Computed values

[BLYP] MgTe in F-43m: volume of the unit cell = 289.0 Å³, number of atoms in the cell = 8
[r2SCAN meta-GGA] orthorhombic MgGeAs₂ in Pna2₁: volume of the unit cell = 395.8 Å³, number of atoms in the cell = 16, volume per atom = 24.74 Å³
[PET-OMAD-S (machine-learned potential)] hexagonal Y₃CuAl₃Ge₂ in P6̄2m: volume of the unit cell (Z = 1) = 172.0 Å³
[DFT (PBEsol)] Cu2MnGeSe4 in I-42m: volume of the unit cell = 345.5 Å³, number of atoms in the cell = 16, volume per atom = 21.59 Å³
[DFT (PBEsol)] tetragonal GdNi₄As₂ in P4₂/mnm: volume of the unit cell (Z = 2) = 192.0 Å³, volume per atom = 13.72 Å³
[PET-OMat-S (machine-learned potential)] trigonal Co₆PtGe₄ in P3m1: volume of the unit cell (11 atoms) = 146.3 Å³
[HSE06 hybrid DFT] tetragonal Pt₃In in I4/mmm: volume of the unit cell (8 atoms) = 129.8 Å³
[r2SCAN meta-GGA] tetragonal HgSiN₂ in I4̄2d: volume of the unit cell (16 atoms) = 194.6 Å³
[r2SCAN meta-GGA] Ba2CaZn3O3S3 in R3: volume of the unit cell (hexagonal axes, Z = 3) = 714.1 Å³
[CHGNet 0.3.0 (machine-learned potential)] tetragonal Y₂VAsO₈ in I4̄: volume of the unit cell = 291.8 Å³, number of atoms in the cell = 24
[MACE-MPA-0 (machine-learned potential)] tetragonal Pb₂HfNbO₆ in P4/mmm: volume of the unit cell (10 atoms) = 141.4 Å³
[DFT (PBE)] tetragonal CoNiGeSi in P4mm: volume of the unit cell = 49.18 Å³, number of formula units Z = 1, volume per atom = 12.29 Å³